{"compound": "Ba4CuSb3O12", "space_group": "Im-3m", "method": "r²SCAN", "solar absorptance at zero transmittance [%]": 86, "luminous transmittance of a 10 nm thick film [%]": 88, "interband ε2 averaged over 800–2500 nm": 2.3}